Computed values

r2SCAN predicts that KAgF6 (space group R-3m) has an enthalpy of formation of -1.50 eV atom⁻¹. r2SCAN predicts that KV2S3 (space group Cmcm) has an enthalpy of formation of -1.30 eV atom⁻¹. SCAN predicts that A15 V3Au has an enthalpy of formation of -0.24 eV atom⁻¹. r²SCAN+U predicts that La4Co3FeO12 (space group P-1) has an enthalpy of formation of -2.63 eV atom⁻¹.